First-principles data

Ti2AlC MAX phase by HSE06 → formation energy per atom -0.9 eV atom⁻¹
ZnPdPt2O6 (space group Cmmm) by r2SCAN → second-order elastic constant C44 11.7 GPa, second-order elastic constant C55 68.0 GPa, second-order elastic constant C66 108 GPa
Na2PtSe2 (space group Cmc2_1), substitutional Br on the Se site, at (0, 0.22, 0.5) on Wyckoff site 4a, growth optimized to form this defect by r2SCAN with HSE06 band edges → E_f(q = +1, E_F = E_VBM) 0.90 eV, E_f(q = 0, E_F = E_VBM) 1.92 eV, E_f(q = -1, E_F = E_VBM) 3.67 eV
Rb2LaPuSe4 (space group P2/m) by r2SCAN+rVV10 → hole mass along the a-axis 7.8 m_0, effective mass of holes in the b direction 11 m_0